When monoclinic Zn(C2NF3)2(AsF6)2 (P21/c) is calculated with r²SCAN+rVV10, the energy above the convex hull is 150 meV/atom, the cohesive energy is 4.14 eV atom⁻¹ and the crystallographic density Dx is 2.98 g/cm^3. When tetragonal MgHgSn2P4 (I-4) is calculated with r²SCAN+rVV10, the pressure coefficient of the band gap dE_g/dP is 82.1 meV/GPa, the computed band gap volume deformation potential is -5.47 eV, the computed direct band gap deformation potential ∂Eg,dir/∂ln V is -5.47 eV and the bulk modulus −V(∂P/∂V) is 66.6 GPa. When Tl4SnSe8 (R3m) (-0.75% uniaxial strain along [0001]) is calculated with r2SCAN meta-GGA, the elastic strain energy is 0.268 meV/atom and the uniaxial tensile stress (negative in compression) is -0.370 GPa. We ran r2SCAN meta-GGA on monoclinic FrLiF2 (C2/c) and found that its energy above the convex hull is 0.0 meV/atom, its crystallographic density Dx is 5.93 g/cm^3 and its heat of formation with spin-orbit effects included is -2.970 eV atom⁻¹. When monoclinic CoInTeO5 (P21/m) is calculated with r²SCAN+U+rVV10, the mean atomic volume is 12.7 Å^3/atom. When hexagonal Sc2PBi (P63/mmc) is calculated with MACE-MPA-0 (machine-learned potential) (remark: without LO-TO splitting), the highest phonon wavenumber at q = 0 (without LO–TO splitting) is 320 cm^-1. When orthorhombic ScCu6In6 (Immm) is calculated with r2SCAN meta-GGA, the absorption cross section per particle volume (C_abs/V) for a small sphere immersed in water, 400 to 700 nm is 10 μm²/μm³ and the absorption cross section per particle volume (C_abs/V) for a small sphere immersed in water, 700 to 1350 nm is 4.6 μm²/μm³. When tetragonal Rb5AuO2S (P4/mmm) is calculated with r²SCAN+rVV10, the energy above the convex hull is 20 meV/atom, the cohesive energy is 3.01 eV atom⁻¹, the crystallographic density Dx is 4.11 g/cm^3 and the heat of formation with spin-orbit effects included is -1.152 eV atom⁻¹.